DFT results

compound & space group & method & result \\
\hline
Cr1 O5 Ru1 & C2/c & HSE06+D3 & cell volume 349.4 Å³; number of atoms in the cell 28 \\
AlIn$_{3}$N$_{4}$ & Amm2, No. 38 & PBEsol & unit cell volume 235.5 Å³; number of formula units Z 2 \\
LuBi$_{11}$W$_{4}$Te$_{4}$O$_{42}$ & P1, No. 1 & r2SCAN+U & volume of the conventional unit cell 822.7 Å³; number of formula units Z 1 \\
MnCo$_{6}$Pt & P4/mmm, No. 123 & PET-OMat-S (machine-learned potential) & unit cell volume 93.50 Å³; number of atoms in the cell 8 \\
Pr$_{2}$Co$_{15}$Al$_{2}$ & R$\bar{3}$m, No. 166 & r2SCAN & volume of the conventional unit cell (hexagonal axes, 57 atoms) 757.5 Å³ \\
Sr$_{2}$CoN$_{2}$ & I4/mmm, No. 139 & r2SCAN & unit cell volume (10 atoms) 185.5 Å³; volume per atom 18.55 Å³ \\
CdZnSe2 & P-4m2 & LDA & volume of the unit cell 96.51 Å³; number of formula units Z 1 \\
YGaSe2 & R3m & r2SCAN & cell volume (hexagonal axes, Z = 3) 316.2 Å³; volume per atom 26.35 Å³ \\
MnSn$_{4}$ & Fmmm, No. 69 & optPBE-vdW & volume of the conventional unit cell 514.3 Å³; number of formula units Z 4 \\
Hf$_{5}$Cr$_{2}$N$_{3}$ & R$\bar{3}$m, No. 166 & PBEsol & volume of the conventional unit cell (hexagonal axes) 420.3 Å³; number of formula units Z 3 \\
PtCo3Al4 & P4/mmm & r2SCAN & unit cell volume 96.27 Å³; number of atoms in the cell 8; volume per atom 12.03 Å³ \\
V$_{6}$IrAu & Pm$\bar{3}$, No. 200 & PBEsol & unit cell volume 108.2 Å³; number of atoms in the cell 8 \\
Zr5Ge3 & P63/mcm & MACE-MPA-0 (a learned potential that was trained on PBE), at its own relaxed structure and not DFT's & unit cell volume (16 atoms) 316.6 Å³; volume per atom 19.79 Å³ \\
Bi$_{3}$GaS$_{3}$Te$_{2}$Se & Pm, No. 6 & r2SCAN+rVV10 & cell volume (Z = 1) 287.3 Å³ \\
GaAlB$_{3}$N$_{5}$ & R3m, No. 160 & HSE06 & unit-cell volume (hexagonal axes) 233.4 Å³; number of formula units Z 3 \\
ordered Hf$_{0.25}$Zr$_{0.25}$Ti$_{0.5}$Se$_{2}$ & Pmm2, No. 25 & PBEsol & unit cell volume (12 atoms) 254.6 Å³ \\